Simulation summary

r2SCAN with HSE06 band edges predicts that Cr on Sn's site in CaSnO3 [R-3] has a zero-phonon energy for electron capture at a centre of charge +1 of 2.89 eV, a lattice relaxation energy for electron capture by the +1 charge state of 1.07 eV, an avg. phonon energy (e⁻ capture at q = +1) of 75 meV, a lower limit of the Huang-Rhys parameter for electron capture at q = +1 of 14.4 and an emission peak energy for radiative electron capture in charge state +1 of 1.81 eV. r2SCAN+rVV10 predicts that Y5ZnTe4 [I4/m, No. 87] has a Fermi-level density of states of 0.32 per eV per atom.